Computed values

non-crystalline Ge15Te46Se39
functional: r²SCAN+rVV10
remark: a learned potential made the glass
mass density ρ_m: 4.973 g cm⁻³
Young's modulus: 17.120 GPa
mean coordination: 2.373
mean nearest-neighbour bond distance: 2.564 angstrom
formation energy E_f: -0.019 eV atom⁻¹

Sc4MgRhIr2 in R-3m, no. 166
functional: r²SCAN
average atomic basin volume of scandium from Bader analysis: 10.6 Å³
average atomic basin volume of magnesium from Bader analysis: 6.7 Å³
average atomic basin volume of rhodium from Bader analysis: 22.7 Å³
average atomic basin volume of iridium from Bader analysis: 33.9 Å³

a-W51Ti49
functional: r²SCAN
remark: a learned potential made the glass; some cells are partly ordered
specific heat capacity in the harmonic approximation at 100 K: 0.136 J/(g K)
specific heat capacity in the harmonic approximation at 150 K: 0.170 J/(g K)
specific heat capacity in the harmonic approximation at 200 K: 0.187 J/(g K)
specific heat capacity in the harmonic approximation at 250 K: 0.195 J/(g K)
specific heat capacity in the harmonic approximation at 300 K: 0.200 J/(g K)
specific heat capacity in the harmonic approximation at 400 K: 0.206 J/(g K)

NiCr2O4 in I41/amd, no. 141
functional: r²SCAN+U
average atomic basin volume of nickel from Bader analysis: 10.9 Å³
average atomic basin volume of chromium from Bader analysis: 7.6 Å³
average atomic basin volume of oxygen from Bader analysis: 11.5 Å³

In6PoO12 in R-3, no. 148
functional: r²SCAN
m_e* (DOS): 0.21 m0
CB effective density of states at 300 K: 2.3e+18 per cm³
energy of the next conduction band above the lowest one: 2.97 eV
hole effective mass m_h*: 13 m0
DOS effective mass m*_DOS (holes): 29 m0
effective density of states at the valence band edge at 300 K: 3.8e+21 per cm³

Sr2GeO4 in Ama2, no. 40
functional: r²SCAN
second-order elastic constant C44: 33.0 GPa
second-order elastic constant C55: 38.9 GPa
second-order elastic constant C66: 48.6 GPa

monolayer MoSe2 stacked on monolayer PtSTe
functional: HSE06 with r²SCAN's spin-orbit shift
computed band gap of PtSTe: 1.23 eV
computed band gap of MoSe2: 1.79 eV

CsCdAuS2 in Cmme, no. 67
functional: r²SCAN+rVV10
hole effective mass along a: 0.75 m0
hole effective mass along b: 0.81 m0
hole eff. mass (c direction): 1.2 m0

Dy3NpO8 in I4/mmm, no. 139
functional: r²SCAN, harmonic
r2SCAN-calculated lowest optical vibrational frequency at Γ (minus sign for imaginary modes): 81 1/cm
ω_max(Γ) (r2SCAN, no LO-TO splitting): 656 1/cm
DFT (r2SCAN) frequency of the lowest-lying period-doubling lattice mode (imaginary taken as negative): 74 1/cm
frequency of the leading phonon instability in r²SCAN (negative, 0 if no mode is unstable): 0 1/cm
r²SCAN maximum phonon frequency ω_max: 656 1/cm
r2SCAN phonon frequency averaged over all modes: 326 1/cm

Na4Be4As3P in I4mm, no. 107
functional: r²SCAN+D3(BJ)-ATM
static ε_r: 12.1

ZnCd3STe3 in R3m, no. 160
functional: GGA-PBEsol
volume per atom: 30.1 Å^3/atom

ScHf2Ti3N6 in C2/m
functional: r²SCAN
computed band gap in the presence of spin-orbit coupling: 0.00 eV